Calculated properties

orthorhombic intermetallic Fe₆In₂Sn₃Pb in Imm2, orthorhombic; r2SCAN meta-GGA (remark: not the ground state); average bond length from Pb to its 6 closest atoms 2.765 Å